molybdenum dinitride(11-20) surface (P-6m2) (8.7 Å film) was studied in GGA-PBEsol, where its surface energy per unit area equals 3.3 J/m2.
Cd3Mg2S4Te (I-4m2) was studied in PET-OMat-S (machine-learned potential), where its bulk modulus K equals 49 GPa.
RbLi6B2O6F (Pnma) (at 300 K) was studied in r²SCAN, where its upper cut-off frequency enclosing 50% of the integrated spectral thermal conductivity κ(ω) for 100 nm grains equals 93 cm⁻¹ and its upper cut-off frequency enclosing 90% of the integrated spectral thermal conductivity κ(ω) for 100 nm grains equals 288 cm⁻¹.
Within r2SCAN+rVV10, Pt4Ge3Te5 (P1) (no spin) is found to have a V/N of 22 Å3/atom.
Within r2SCAN+rVV10, Cr4Sr3P4 (I4/mmm) is found to have an E_exf per unit area of 47.2 meV/Å^2 and an exfoliation energy without dispersion correction of 36.6 meV/Å^2.
Within r2SCAN and HSE06, Cu3Ba2O5 (Cmmm) is found to have a frequency of the highest polar LO mode of 667 cm⁻¹.
Within r²SCAN, SrMg3TiN4 (Cm) (remark: signs depend on the cell's orientation) is found to have an e11 of 0.11 C/m2, an e12 of 0.00 C/m2, an e13 of 0.39 C/m2, an e15 of -0.04 C/m2, an e24 of -0.11 C/m2 and an e26 of 0.15 C/m2.
Fe4GdB (P6/mmm) was studied in r²SCAN, where its Im ε_inter at ħω = 3 eV equals 15 and its Im ε_inter at ħω = 5 eV equals 6.8.
half-Heusler IrTaGe was studied in r²SCAN, where its Fröhlich coupling constant α for electrons equals 0.221, its conduction-band polaron binding energy equals 6.7 meV, its electron effective mass including polaronic renormalisation equals 0.30 m_0, its hole polaron coupling constant (Froehlich alpha) equals 0.340, its polaron binding energy for holes equals 10 meV and its hole effective mass including the polaron correction equals 0.75 m_0.
Sc6SiBi2 (P-62m) was studied in r²SCAN, where its N(E_F) including spin-orbit coupling equals 0.77 per eV per atom.
GaHf4Ge (I422) was studied in r²SCAN, where its magnetic moment per atom equals 0.0 Bohr magnetons per atom.
Zn2Dy (Imma) was studied in r²SCAN, where its smallest zinc–zinc separation d_min equals 2.55 Å and its d_NN(Dy–Zn) equals 3.02 Å.
InCu3SrSe4 (Ama2) was studied in SevenNet-l3i5 (machine-learned potential), where its V/N equals 24 Å3/atom.
Fe4CaO6 (Cmcm) was studied in r2SCAN+U, where its density-of-states mass of conduction electrons equals 16 m_0, its N_c at room temperature equals 1.7e+21 cm^-3, its energy distance to the next-lowest conduction band with the same spin orientation equals 0.00 eV, its m_h equals 36 m_0, its density-of-states mass m_d* for holes equals 24 m_0 and its effective density of states at the valence band edge at room temperature equals 2.9e+21 cm^-3.
6H-MoCr2Ba3O9 was studied in r2SCAN+U, where its ratio of bulk modulus to shear modulus equals 1.64, its longitudinal speed of sound equals 6.31 km/s, its transverse wave speed c_T equals 3.66 km/s, its Debye velocity equals 4.06 km/s, its Debye temperature T_D equals 513 K and its κ_min equals 1.4 W/(m K).
Within r²SCAN, U2SbN2 (I4/mmm) is found to have an Im ε_inter at ħω = 0.5 eV of 18, an Im ε_inter at ħω = 0.75 eV of 17, an Im ε_inter at ħω = 1 eV of 17, an Im ε_inter at ħω = 1.25 eV of 17, an Im ε_inter at ħω = 1.5 eV of 13 and an Im ε_inter at ħω = 2 eV of 13.
Pt2NiNb (Pmmn) was studied in optB86b-vdW, where its V/N equals 15 Å3/atom.
IrAuSe2 (R-3m) was studied in PET-OMat-S (machine-learned potential), where its frequency of the lowest Γ-point optical mode (negative values denote imaginary frequencies) equals 63.58 cm⁻¹.
Within HSE, ottemannite tin sesquisulfide is found to have a calculated minimum direct band gap of 1.31 eV, a calculated electronic band gap E_g with SOC included of 1.24 eV and a calculated min. direct gap (incl. SOC) of 1.31 eV. Measurements on it find a band gap of 1.09 eV.
Fm-3m Co2MnGe(110)/Pnma LaInO3(100) was studied in r2SCAN+rVV10 (remark: this method failed a lab check: work of separation), where its W_sep equals 1.67 J/m2.
Within r2SCAN+rVV10, AgLiI2 (P3m1) is found to have an ab-plane hole mass of 0.85 m_0 and a hole eff. mass (c direction) of 5.9 m_0.
CuSbSe (Pmn21) was studied in HSE, where its calculated electronic band gap equals 0.0 eV.
Within GGA-PBEsol, LiNaB2C2 (P-3m1) (1 + 1 superlattice) is found to have a V/N of 8 Å3/atom.
Im-3m Na(110) on P-3m1 Zr5Te6(11-20), fit 3 was studied in r2SCAN+rVV10, where its W_sep equals 0.838 J/m2, its minimum interfacial distance equals 2.95 Å and its interfacial contact potential equals -1.56 eV.